At the HSE06 level, an yttrium(III) telluride(100) slab in Fddd, orthorhombic (8.6 Å slab) shows a surface ionisation energy of 5.45 eV. According to HSE06, C14H28CoNa2O20 in No. 2 has a magnitude of the largest Co magnetic moment within atomic spheres of 2.63 μB. According to r2SCAN, the 119Sn Mössbauer spectrum of BaPd2SnSb in P21/m has an isomer shift at Sn nuclei (CaSnO$_{3}$ or SnO$_{2}$ standard) of 1.97 mm/s, a quadrupole splitting ΔE$_{Q}$ of Sn of 1.12 mm/s, an electric field gradient V$_{zz}$ at Sn of -13.5 ×10²¹ V/m² and a η$_{Q}$(Sn) of 0.04. At the r2SCAN+rVV10 level, a vacancy-ordered double perovskite rubidium hexaiodopalladate(111) slab (outermost layer RbI$_{3}$, subsurface Pd) shows a mean tensile surface stress (τ$_{11}$ + τ$_{22}$)/2 of 0.1 N/m.